## PbGa2O4 (Ama2)
r2SCAN results
electron band mass: 1.20 m_0

## Sr10CoFe4Mo5O30 (P1)
r2SCAN+U results
electron band mass: 3.10 m_0

## K3BiHg2O6 (C2/m)
r2SCAN results
electron band mass: 0.59 m_0

## Rb2AuBr (R-3m)
SG4 results
electron band mass: 0.40 m_0

## Ca2SnGeSe4 (P2/m)
AK13 results
electron band mass: 0.38 m_0

## CaH4O2BrCl (Cm)
AM05 results
electron band mass: 0.46 m_0

## KHgIBr2 (P21/m)
r2SCAN+rVV10 results
electron band mass: 0.49 m_0

## C14H13F2N3O2S (P-1)
r2SCAN+rVV10 results
electron band mass: 3.20 m_0

## C13H8N2O5 (Fdd2)
r2SCAN+rVV10 results
electron band mass: 3.30 m_0

## K2(PF6)Br (C2/m)
r2SCAN results
electron band mass: 0.53 m_0

## CaZrPb2O6 (F-43m)
r2SCAN results
electron band mass: 0.35 m_0

## C10H10Br4 (P2_1/c)
r2SCAN+rVV10 results
electron band mass: 1.00 m_0

## Rb2Ti4O9 (C2/m)
r2SCAN results
electron band mass: 2.90 m_0

## Hf2PtSe6 (R-3)
LDA results
electron band mass: 0.55 m_0

## RbSO2Br (Pmmn)
r2SCAN+rVV10 results
electron band mass: 0.85 m_0

## PbCd3S4 (Pm), +1.5% biaxial strain in the (001) plane
PBEsol results
electron band mass: 0.28 m_0

## LiAlSiGeO6 (P2), +0.5% biaxial strain in the (010) plane
PBEsol results
electron band mass: 0.52 m_0

## In2Se5 (I4/m)
PBEsol+D3(BJ) results
electron band mass: 0.20 m_0

## Rb3RhH6 (Fm-3m)
HSE06 results
electron band mass: 0.53 m_0

## Cs3LuSb2O6 (P-3m1)
r2SCAN results
electron band mass: 1.40 m_0

## SrCa2Se3 (Immm)
r2SCAN+rVV10 results
electron band mass: 0.40 m_0

## aluminate sodalite Ca4Al6O12Te
r2SCAN results
electron band mass: 0.40 m_0

## KLi2Sb (R-3m)
HSE12 results
electron band mass: 0.24 m_0

## In2Si2S5O (Cm)
r2SCAN+D3(BJ)-ATM results
electron band mass: 0.52 m_0